{"compound": "Li3Al2GaO6", "space_group": "Cm", "method": "MACE-MPA-0 (machine-learned potential)", "conventional cell volume [Å³]": 257.0, "number of formula units Z": 2}
{"compound": "Co6AlGe", "space_group": "P4/mmm, no. 123", "method": "PBEsol", "cell volume V [Å³]": 88.00, "number of atoms in the cell": 8}
{"compound": "Mo3Sn2S3Se7", "space_group": "P3m1, no. 156", "method": "r²SCAN+rVV10", "unit-cell volume (Z = 1) [Å³]": 329.6}
{"compound": "indium(II) selenide", "space_group": "Pnnm, no. 58", "method": "PBEsol", "volume of the conventional unit cell (8 atoms) [Å³]": 204.1}
{"compound": "β-titanium", "method": "PET-MAD-S 1.6 (machine-learned potential)", "unit cell volume (2 atoms) [Å³]": 34.64}
{"compound": "Ni8GeSi7", "space_group": "Pm", "method": "r2SCAN", "cell volume (16 atoms) [Å³]": 193.1, "volume per atom [Å³]": 12.07}
{"compound": "InScO3", "space_group": "P63/mmc", "method": "MACE-MPA-0 (machine-learned potential)", "conventional cell volume (10 atoms) [Å³]": 131.8}
{"compound": "Ca8NiN2", "space_group": "C2/m", "method": "r2SCAN", "unit cell volume (22 atoms) [Å³]": 599.7, "volume per atom [Å³]": 27.26}
{"compound": "Tl2Cu2ZrS4", "space_group": "C2/m, no. 12", "method": "HSE06", "cell volume V [Å³]": 386.9, "number of atoms in the cell": 18}
{"compound": "Te4AsP3I4", "space_group": "P3m1, no. 156", "method": "SCAN+rVV10", "cell volume [Å³]": 363.4, "number of formula units Z": 1}
{"compound": "DyPaO4", "space_group": "R-3m, no. 166", "method": "r2SCAN", "unit cell volume (hexagonal axes) [Å³]": 233.1, "number of formula units Z": 3}
{"compound": "MgCd2ZnSe4", "space_group": "R3m", "method": "PBEsol", "cell volume (hexagonal axes) [Å³]": 627.7, "number of formula units Z": 3}
{"compound": "rocksalt hafnium(III) nitride", "space_group": "Fm-3m, no. 225", "method": "MS2", "conventional cell volume [Å³]": 90.80, "number of atoms in the cell": 8, "volume per atom [Å³]": 11.35}
{"compound": "monoclinic zirconium(IV) oxide", "method": "SevenNet-0 (machine-learned potential)", "cell volume V (Z = 4) [Å³]": 146.6, "volume per atom [Å³]": 12.22}
{"compound": "YAg3Te3", "space_group": "R-3", "method": "r2SCAN", "unit-cell volume (hexagonal axes) [Å³]": 1169, "number of atoms in the cell": 42}
{"compound": "Ag3Co", "space_group": "I4/mmm, no. 139", "method": "r²SCAN+rVV10", "remark": "not the ground state", "volume of the conventional unit cell [Å³]": 126.6, "number of atoms in the cell": 8}
{"compound": "BaLaNi2Sb2", "space_group": "P-3m1, no. 164", "method": "HSE06", "cell volume [Å³]": 154.5, "number of atoms in the cell": 6}
{"compound": "HfGe", "space_group": "Fm-3m, no. 225", "method": "PBE", "volume of the unit cell [Å³]": 161.1, "number of formula units Z": 4, "volume per atom [Å³]": 20.13}
{"compound": "Cd31Be8IrTe40", "space_group": "P1, no. 1", "method": "r²SCAN+rVV10", "volume of the unit cell (Z = 1) [Å³]": 2518, "volume per atom [Å³]": 31.48}
{"compound": "Li2Ni2B", "space_group": "P4/mbm, no. 127", "method": "PBEsol", "unit cell volume (Z = 2) [Å³]": 108.5}
{"compound": "RbGaC9Te2", "space_group": "Fmmm, no. 69", "method": "r²SCAN+rVV10", "volume of the unit cell (104 atoms) [Å³]": 1922, "volume per atom [Å³]": 18.48}
{"compound": "ZnSnSe", "space_group": "P3m1, no. 156", "method": "MS-PBEl", "cell volume (Z = 1) [Å³]": 67.22}
{"compound": "Ti4SnN2O", "space_group": "P-6m2, no. 187", "method": "r2SCAN", "unit cell volume (8 atoms) [Å³]": 96.12}
{"compound": "Ba3Al2P4", "space_group": "Pnma, no. 62", "method": "r2SCAN", "unit cell volume [Å³]": 986.8, "number of formula units Z": 4}
{"compound": "In3S4", "space_group": "R-3m, no. 166", "method": "r2SCAN", "cell volume V (hexagonal axes, 21 atoms) [Å³]": 482.6, "volume per atom [Å³]": 22.98}
{"compound": "ZrTiPd2", "space_group": "P4/mmm", "method": "SevenNet-l3i5 (machine-learned potential)", "unit cell volume (4 atoms) [Å³]": 69.84}
{"compound": "Ba2ZrTiO6", "space_group": "P4/mmm, no. 123", "method": "LDA", "unit cell volume (10 atoms) [Å³]": 133.4}
{"compound": "LaScAl4", "space_group": "Pmma", "method": "r2SCAN", "cell volume (Z = 2) [Å³]": 242.2}
{"compound": "Li2SiS3", "space_group": "Cmc2_1, no. 36", "method": "r²SCAN+D3(BJ)", "conventional cell volume [Å³]": 457.9, "number of atoms in the cell": 24}
{"compound": "Zr5GaIn2", "space_group": "I4/mcm", "method": "PBEsol", "volume of the unit cell [Å³]": 669.5, "number of formula units Z": 4}
{"compound": "CsK3In6", "space_group": "I4mm", "method": "LDA+SOC", "cell volume [Å³]": 678.8, "number of formula units Z": 2, "volume per atom [Å³]": 33.94}
{"compound": "ZrPd7Ga2", "space_group": "I4/mmm", "method": "r2SCAN", "volume of the unit cell (20 atoms) [Å³]": 323.4, "volume per atom [Å³]": 16.17}